Computed values

Task: estimate the r2SCAN+rVV10 result for FeTlTe2 in P2_1/c, No. 14.
Answer: cell volume (Z = 4) 501.1 Å³

Task: estimate the r2SCAN+rVV10 result for Au2KRb4Br3 in P4/mmm, No. 123.
Answer: conventional cell volume (10 atoms) 326.8 Å³

Task: estimate the PET-OMat-S (machine-learned potential) result for PtKRbTe2 in Imm2, No. 44.
Answer: unit cell volume 351.4 Å³, number of atoms in the cell 10 and volume per atom 35.14 Å³

Task: estimate the PET-MAD-S 1.6 (machine-learned potential) result for InAl5N6 in P31m, No. 157.
Answer: unit cell volume 133.9 Å³ and number of formula units Z 1

Task: estimate the PBE result for ReK2ICl5 in I4mm, No. 107.
Answer: unit cell volume (18 atoms) 556.6 Å³

Task: estimate the r2SCAN result for OsPaCsO6 in Imma, No. 74.
Answer: unit-cell volume 626.0 Å³, number of atoms in the cell 36 and volume per atom 17.39 Å³

Task: estimate the r2SCAN+D3(BJ) result for fluorite CaF2.
Answer: unit-cell volume 159.2 Å³ and number of atoms in the cell 12

Q: What does PET-MAD-S 1.6 (machine-learned potential) give for SbAl5P3As3 in Cm?
A: The unit-cell volume is 537.9 Å³ and the number of atoms in the cell is 24.

Q: What does HSE06 give for Pb3O4 in Pbam, No. 55?
A: The unit cell volume (Z = 2) is 244.6 Å³.

Task: estimate the r2SCAN+rVV10 result for CdSrSiS4 in Ama2, No. 40.
Answer: unit-cell volume (28 atoms) 662.5 Å³

Task: estimate the PET-OMat-S (machine-learned potential) result for HfNiSi in F-43m.
Answer: cell volume V 192.0 Å³ and number of atoms in the cell 12

Q: What does r2SCAN+D4 give for Sb3Te2 in C2/m, No. 12?
A: The unit cell volume (20 atoms) is 654.6 Å³.